Computed values

compound; space group; functional; result
B11 AgTi; #129; BLYP; "cell volume V 73.68 Å³; number of atoms in the cell 4"
Cu4Ge4La3; #71; DFT-r2SCAN; "cell volume V 445.1 Å³; number of atoms in the cell 22"
α-cristobalite AlO4P; -; DFT-r2SCAN; "cell volume V 351.8 Å³; number of atoms in the cell 24; volume per atom 14.66 Å³"
half-Heusler RhSbTh; -; r2SCAN+rVV10; "cell volume V (12 atoms) 298.0 Å³; volume per atom 24.83 Å³"